First-principles data

## NbRu2Cu [Fm-3m]
GGA-PBEsol results
lowest optical-branch frequency at the BZ center (negative for an imaginary mode): 160.4 cm-1

## Cs2(OH)I [#11]
r2SCAN+rVV10 results
E_hull: 22 meV atom⁻¹
atomization energy per atom: 3.22 eV per atom
theoretical density: 4.08 g/cm3
heat of formation with spin-orbit effects included: -1.574 eV per atom